DFT results

At the r2SCAN level, Ca6Ga2Ge (Immm) shows a nearest neighbours (Ga–Ga) of 2.50 Å, a nearest neighbours (Ca–Ga) of 3.06 Å and a nearest neighbours (Ca–Ge) of 3.17 Å.
According to r2SCAN+U, Bi17W3O34 (P1) has a nearest neighbours (W–O) of 1.76 Å and a nearest neighbours (Bi–O) of 2.07 Å.